Calculations on the (30-31) facet of SrNi2In3 [P6/mmm] with DFT-r2SCAN yield an adsorption energy of intact CO (r²SCAN) of -1.98 eV.